DFT results

half-Heusler TiPtGe in F-43m by PET-OMat-S (machine-learned potential) => unit cell volume 214.8 Å³, number of atoms in the cell 12
LiCrRu2 in Fm-3m by PET-MAD-S 1.6 (machine-learned potential) => volume of the unit cell 194.8 Å³, number of formula units Z 4
WRb3O3F3 in No. 146 by r2SCAN => conventional cell volume (hexagonal axes) 571.2 Å³, number of formula units Z 3
Lu2Po2S in No. 166 by HSE06+D3 => unit cell volume (hexagonal axes, 15 atoms) 421.1 Å³
GeSiC2 in No. 115 by PBEsol => conventional cell volume 44.33 Å³, number of formula units Z 1
AlGa4N5 in No. 82 by PET-OMat-S+D3(BJ) (machine-learned potential) => volume of the conventional unit cell (20 atoms) 225.7 Å³
W3N in No. 182 by r²SCAN+SOC => unit cell volume 105.6 Å³, number of formula units Z 2, volume per atom 13.21 Å³
Ca6NiN5 in P63/mcm by r2SCAN => unit cell volume (Z = 2) 402.2 Å³
In2Pb3O5F2 in No. 139 by PBE => unit cell volume (24 atoms) 398.8 Å³
Co3H in No. 182 by r2SCAN => conventional cell volume 67.60 Å³, number of atoms in the cell 8, volume per atom 8.450 Å³
Os2RbO6 β-pyrochlore by PET-OMAD-S (machine-learned potential) => unit cell volume 1033 Å³, number of formula units Z 8, volume per atom 14.35 Å³
HfSiO4 in Cmmm by AM05 => conventional cell volume (Z = 2) 121.2 Å³
Al2In2Ca in No. 44 by PBE => unit-cell volume 249.4 Å³, number of formula units Z 2
Sn2Al2Pd in No. 164 by LDA => unit-cell volume (5 atoms) 102.3 Å³
Cu3V7B2C6 in No. 191 by PBE => cell volume V (Z = 1) 162.2 Å³
AlTi4SiC2 in No. 6 by PBEsol => unit cell volume 104.7 Å³, number of atoms in the cell 8
InPdRhLa in No. 187 by r2SCAN => cell volume 172.6 Å³, number of formula units Z 2
AuCuAgIn4 in P1 by MACE-MPA-0 (machine-learned potential) => cell volume 155.2 Å³, number of atoms in the cell 7
AgRbSiF6 in No. 149 by PBEsol+D3(BJ) => unit-cell volume 149.7 Å³, number of atoms in the cell 9, volume per atom 16.63 Å³
Sn3Eu in No. 221 by r2SCAN (remark: not the ground state) => unit-cell volume 107.6 Å³, number of formula units Z 1
Zr2S in P-3m1 by optB88-vdW => cell volume (3 atoms) 61.03 Å³
InAg in No. 166 by PET-MAD-S 1.6 (machine-learned potential) => unit cell volume (hexagonal axes, 6 atoms) 123.4 Å³
Hf2VSe6 in C2/m by PBE+D3(BJ) => unit cell volume 404.7 Å³, number of formula units Z 2
MgHg7O8 in P3m1 by SevenNet-0 (machine-learned potential) => conventional cell volume 281.6 Å³, number of formula units Z 1